{"formula": "BiN2STi4", "sg": "P-6m2, No. 187", "xc": "r2SCAN meta-GGA", "compression modulus [GPa]": 157}